Simulation summary

| Compound | Space group | Theory | Maximum magnitude of the atomic-sphere moment μ(Cu) [μ_B] |
|---|---|---|---|
| triclinic C18H12CuN6S4 | P-1 | HSE06 | 0.47 |